Ga2 Pt2 Te5 [P3m1]
functional: r²SCAN+rVV10
total magnetic moment: 0.00 μB per formula unit

Al1 Ba1 Si1 [P2<sub>1</sub>3]
functional: DFT-r2SCAN
total magnetic moment: 0.00 μB per formula unit

Cr1 O1 [I4/mmm]
functional: DFT-r2SCAN
total magnetic moment: 0.00 μB per formula unit

Na1 Se2 Tl1 [R-3m]
functional: DFT-r2SCAN
total magnetic moment: 0.00 μB per formula unit

Ca1 Ge1 Li2 O4 [I-42m]
functional: DFT-r2SCAN
total magnetic moment: 0.00 μB per formula unit

K3 Mo2 Np1 O10 [P-1]
functional: DFT-r2SCAN
total magnetic moment: 0.00 μB per formula unit

Cd1 In1 Sb1 Te1 [R3m]
functional: DFT-HSE06
total magnetic moment: 0.00 μB per formula unit

Mn1 Sn1 [P6/mmm]
functional: HISS
remark: other calculations of this phase find no net moment
total magnetic moment: 3.75 μB per formula unit

Ge1 O6 Pb1 Te1 [P312]
functional: DFT-r2SCAN
total magnetic moment: 0.00 μB per formula unit

Ca1 Mg2 Sb2 [P-3m1]
functional: r²SCANh
total magnetic moment: 0.00 μB per formula unit

Cr1 F6 In1 Sc1 [C2]
functional: DFT-HSE06
total magnetic moment: 4.00 μB per formula unit

Ba24 O36 Re1 Zr5 [P-3]
functional: DFT-r2SCAN
remark: the magnetic order is undecided
total magnetic moment: 3.00 μB per formula unit

Cu1 Mg3 O4 [I4/mmm]
functional: DFT-r2SCAN
remark: the magnetic order is undecided
total magnetic moment: 1.00 μB per formula unit

S3 Se1 Sn1 V1 [P3m1]
functional: DFT (LDA)
remark: another spin order may be lower
total magnetic moment: 1.05 μB per formula unit

O4 Ra2 Th1 [Pbca]
functional: DFT-HSE06
total magnetic moment: 0.00 μB per formula unit

Al7 As6 Li1 S2 [P-4m2]
functional: r²SCAN+rVV10
total magnetic moment: 0.00 μB per formula unit